According to r2SCAN meta-GGA, TiCu2Zn3 in P63/mmc has an Im ε_inter at ħω = 3 eV of 17 and an Im ε_inter at ħω = 5 eV of 8.6.
At the r2SCAN meta-GGA level, La5Al2 in Ibam shows an Im ε_inter at ħω = 0.5 eV of 90, an Im ε_inter at ħω = 0.75 eV of 58, an Im ε_inter at ħω = 1 eV of 44, an Im ε_inter at ħω = 1.25 eV of 37, an Im ε_inter at ħω = 1.5 eV of 32 and an Im ε_inter at ħω = 2 eV of 25.
At the r2SCAN meta-GGA level, Mg2In2Sn3 in Cmmm shows an Im ε_inter at ħω = 0.5 eV of 190, an Im ε_inter at ħω = 0.75 eV of 111, an Im ε_inter at ħω = 1 eV of 60, an Im ε_inter at ħω = 1.25 eV of 46, an Im ε_inter at ħω = 1.5 eV of 35 and an Im ε_inter at ħω = 2 eV of 23.
According to r2SCAN meta-GGA, Nb3InSn in P21/m has an Im ε_inter at ħω = 3 eV of 20 and an Im ε_inter at ħω = 5 eV of 12.
At the r2SCAN+rVV10 level, Sr2CaYTe4 in P2/m shows an Im ε_inter at ħω = 0.5 eV of 0.20, an Im ε_inter at ħω = 0.75 eV of 0.51, an Im ε_inter at ħω = 1 eV of 1.5, an Im ε_inter at ħω = 1.25 eV of 0.76, an Im ε_inter at ħω = 1.5 eV of 0.58 and an Im ε_inter at ħω = 2 eV of 0.61.
At the r2SCAN meta-GGA level, CaCu5-type ThFe5 shows an Im ε_inter at ħω = 3 eV of 16 and an Im ε_inter at ħω = 5 eV of 8.6.
At the r2SCAN meta-GGA level, FeRh4Zn2Sn in P4/mmm shows an Im ε_inter at ħω = 0.5 eV of 31, an Im ε_inter at ħω = 0.75 eV of 25, an Im ε_inter at ħω = 1 eV of 25, an Im ε_inter at ħω = 1.25 eV of 24, an Im ε_inter at ħω = 1.5 eV of 23 and an Im ε_inter at ħω = 2 eV of 24.
At the r2SCAN meta-GGA level, ordered SrMg0.5Zn3.5 in P-4m2 shows an Im ε_inter at ħω = 0.5 eV of 69, an Im ε_inter at ħω = 0.75 eV of 40, an Im ε_inter at ħω = 1 eV of 25, an Im ε_inter at ħω = 1.25 eV of 19, an Im ε_inter at ħω = 1.5 eV of 20 and an Im ε_inter at ħω = 2 eV of 10.